First-principles data

When tetragonal intermetallic Mg2In9Ga in No. 123 is calculated with r2SCAN, the density of states within about 0.4 eV of the Fermi level is 0.434 states/eV per atom.
When PdGeBi in C2/m is calculated with r2SCAN, the unscreened plasma energy of free electrons is 4.91 eV, the least unscreened plasma energy over polarisations is 4.43 eV, the lowest plasmon is 15.45 eV, the plasmonic quality −ε1/ε2 at 633 nm is 0.24, the sunlight absorbed by an opaque piece is 34 % and the daylight through a 10 nm film is 17 %.